PBEsol+DMFT predicts that TiZr2Ga2 (P4/mbm) has an electronic heat capacity coefficient of 26.700 mJ/(mol K²).

PBEsol+DMFT gives the Pt-Ni-Au-Ga compound PtNiAuGa (P4mm) an electronic heat capacity coefficient of 3.992 mJ/(mol K²).

PBEsol+DMFT gives MoSi2C3 (P3m1) an electronic heat capacity coefficient of 3.498 mJ/(mol K²).

PBEsol+DMFT predicts that the Cr-Fe-Co compound Cr3FeCo4 (I4/mmm) (+3% equibiaxial strain in (001), other strain components zero) has an electronic heat capacity coefficient of 50.208 mJ/(mol K²).